{"formula": "tetragonal Y2RuPt3Al4", "sg": "P-4m2", "xc": "r2SCAN meta-GGA", "density of states at the Fermi level [per eV per atom]": 0.49}
{"formula": "orthorhombic V3Al", "sg": "Cmcm", "xc": "PBEsol+DMFT", "max. long-lived d moment (PM state) [Bohr magnetons]": 0.260, "instantaneous d-shell moment (maximum over sites) [Bohr magnetons]": 1.950, "quasi-particle mass in units of the bare band mass": 1.330}
{"formula": "monoclinic Zn2BeCl6", "sg": "C2/c", "xc": "r²SCAN+rVV10", "zz component of the Zn electric-field-gradient tensor in its principal axis system [×10²¹ V/m²]": 2.23, "asymmetry parameter of the electric field gradient at Zn": 0.76, "Zn quadrupolar coupling constant C_Q (absolute value) [MHz]": 6.58, "highest nuclear quadrupole resonance frequency of zinc [MHz]": 1.81, "zz component of the Be electric-field-gradient tensor in its principal axis system [×10²¹ V/m²]": 0.023, "asymmetry parameter of the electric field gradient at Be": 0.93}
{"formula": "tetragonal MgIn9Ga2", "sg": "P4/mmm", "xc": "r2SCAN meta-GGA", "zz component of the Ga electric-field-gradient tensor in its principal axis system [×10²¹ V/m²]": 0.54, "asymmetry parameter of the electric field gradient at Ga": 0.00, "Ga quadrupolar coupling constant C_Q (absolute value) [MHz]": 2.24, "highest nuclear quadrupole resonance frequency of gallium [MHz]": 1.12}
{"formula": "Ag3Zr on top of HfO2", "xc": "r2SCAN meta-GGA", "remark": "a learned potential made the glass", "vacuum work function of the electrode cleaved from the insulator [eV]": 3.764, "rigid work of separation [J/m^2]": 1.352}
{"formula": "rhombohedral Y2NiTiO6", "sg": "R3", "xc": "HSE06 hybrid DFT", "maximum absolute local magnetic moment on Ni (atomic-sphere integration) [Bohr magnetons]": 1.70}
{"formula": "rhombohedral B13C2", "sg": "R-3m", "xc": "r2SCAN meta-GGA", "mean Bader charge on boron atoms [e]": 0.41, "mean Bader charge on carbon atoms [e]": -2.64}
{"formula": "orthorhombic Ca2Pd5Sn3", "sg": "Cmc21", "xc": "r2SCAN meta-GGA", "ρλ along the worst axis [×10⁻¹⁶ Ω m²]": 57.6}
{"formula": "monoclinic Sn2SeS3", "sg": "Pm", "xc": "r²SCAN+rVV10 and r²SCAN", "elastic constant C44 [GPa]": 46.9, "elastic constant C55 [GPa]": 9.0, "elastic constant C66 [GPa]": 9.0, "elastic constant C15 [GPa]": 0.0, "elastic constant C25 [GPa]": -0.8, "elastic constant C35 [GPa]": 1.0}
{"formula": "monoclinic Cs2NpV3F12", "sg": "C2/m", "xc": "r²SCAN+U", "magnetisation μ_0M [T]": 0.46, "Fermi-level spin polarization [%]": 100}
{"formula": "alpha-Al2O3", "case": "complex formed by a lanthanum atom occupying an aluminum lattice site and a magnesium atom occupying an aluminum lattice site", "xc": "r2SCAN meta-GGA", "association energy (La(Al) (q = +2) + Mg(Al) (q = 0) → (La(Al)–Mg(Al)) (q = +2), positive = bound) [eV]": 0.42, "association energy (La(Al) (q = +1) + Mg(Al) (q = -1) → (La(Al)–Mg(Al)) (q = 0), positive = bound) [eV]": 0.71, "association energy (La(Al) (q = 0) + Mg(Al) (q = -1) → (La(Al)–Mg(Al)) (q = -1), positive = bound) [eV]": 0.08}
{"formula": "CoTiV4O12", "sg": "C2", "xc": "HSE06 hybrid DFT", "theoretical band-gap energy [eV]": 2.47}